Calculated properties

BiAuO2 (No. 12) was studied in HSE06, where its elastic Debye temperature equals 175.6 K.

lithium hexafluoroplumbate(IV) (No. 162) was studied in LDA, where its elastic Debye temperature equals 379.5 K.